DFT results

YPd2Al3 [P6/mmm]
functional: r2SCAN
density: 6.07 g/cm³
energy above competing phases: -35 meV/atom
cohesive energy: 4.75 eV/atom
states at Fermi level: 0.37 per eV per atom

orthorhombic F7KSc2 [Cmmm, No. 65]
functional: PBE
density: 3.00 g/cm³
energy above competing phases: 10 meV/atom
cohesive energy: 5.47 eV/atom

ThRh [Pnma]
functional: r2SCAN
density: 11.96 g/cm³
energy above competing phases: 28 meV/atom
cohesive energy: 6.66 eV/atom
states at Fermi level: 0.65 per eV per atom

BaTiSe3 [Cmc21]
functional: r2SCAN+rVV10
density: 5.43 g/cm³
energy above competing phases: -5 meV/atom
cohesive energy: 4.83 eV/atom
states at Fermi level: 0.05 per eV per atom

orthorhombic In3Sn2Sr [Cmmm, No. 65]
functional: r2SCAN
density: 6.60 g/cm³
energy above competing phases: 112 meV/atom
cohesive energy: 2.81 eV/atom
states at Fermi level: 0.47 per eV per atom

VO(OH) [Pc]
functional: r2SCAN+U+rVV10
density: 4.24 g/cm³
energy above competing phases: 7 meV/atom
experiment: VO(OH) (montroseite, Pnma): density 4 g/cm³

hexagonal BeSc3Si5 [P-62m, No. 189]
functional: r2SCAN
density: 3.28 g/cm³
cohesive energy: 4.86 eV/atom
states at Fermi level: 0.43 per eV per atom

BaCd2As2 [P-3m1]
functional: r2SCAN
density: 6.13 g/cm³
energy above competing phases: 13 meV/atom
cohesive energy: 2.78 eV/atom

MnMoCl6 [R-3]
functional: r2SCAN+rVV10
density: 3.41 g/cm³
energy above competing phases: 27 meV/atom
cohesive energy: 3.50 eV/atom
states at Fermi level: 0.12 per eV per atom

orthorhombic BCN [Imm2, No. 44]
functional: r2SCAN+rVV10
density: 2.18 g/cm³
energy above competing phases: 121 meV/atom
cohesive energy: 7.09 eV/atom
experiment: BCN (hexagonal): density 2.237 g/cm³ (powder, X-ray density, sample 2 of 3, X-ray diffraction)

orthorhombic Au3LiS2 [Pccm, No. 49]
functional: r2SCAN+rVV10
density: 8.76 g/cm³
cohesive energy: 3.62 eV/atom

trigonal Cu2Mg2Sb3Sm [P3m1, No. 156]
functional: r2SCAN
density: 6.35 g/cm³
states at Fermi level: 0.14 per eV per atom

orthorhombic F3NaO2Tl2 [Pmmn, No. 59]
functional: PBE
density: 7.09 g/cm³
energy above competing phases: 83 meV/atom
cohesive energy: 3.35 eV/atom

RbNbO3 [C2/m]
functional: r2SCAN
density: 4.51 g/cm³
energy above competing phases: 15 meV/atom
cohesive energy: 5.85 eV/atom

tetragonal I2InK [P4/mmm, No. 123]
functional: r2SCAN
density: 4.40 g/cm³
cohesive energy: 2.50 eV/atom

PdSi2Se5 [Cm]
functional: r2SCAN+rVV10
density: 4.57 g/cm³
energy above competing phases: 15 meV/atom
cohesive energy: 3.90 eV/atom

tetragonal TeZnZr [P4/nmm, No. 129]
functional: r2SCAN+D4
density: 7.23 g/cm³
energy above competing phases: 246 meV/atom
states at Fermi level: 0.83 per eV per atom

tetragonal Be2CuFe [P4/mmm, No. 123], treated as non-magnetic
functional: r2SCAN
density: 6.27 g/cm³
cohesive energy: 4.00 eV/atom
states at Fermi level: 0.734 per eV per atom

orthorhombic germanium dihydride [Pnma, No. 62]
functional: r2SCAN+rVV10
density: 3.06 g/cm³
energy above competing phases: 115 meV/atom
cohesive energy: 2.80 eV/atom

O3-sodium cobalt oxide [R-3m, No. 166], treated as non-magnetic
functional: r2SCAN
density: 5.10 g/cm³
cohesive energy: 4.46 eV/atom

Pt2Mo-type Ni2V
functional: PBE
density: 8.13 g/cm³
energy above competing phases: -12 meV/atom
cohesive energy: 5.21 eV/atom
states at Fermi level: 0.91 per eV per atom

Cs2HgSn [P3121]
functional: r2SCAN
density: 4.85 g/cm³
energy above competing phases: 47 meV/atom
cohesive energy: 1.58 eV/atom

tetragonal Bi2Ni2TbZr [P-4m2, No. 115]
functional: r2SCAN
density: 10.24 g/cm³
energy above competing phases: 81 meV/atom
states at Fermi level: 0.41 per eV per atom

monoclinic CoFe2Li4O7 [C2, No. 5]
functional: r2SCAN+U
density: 3.40 g/cm³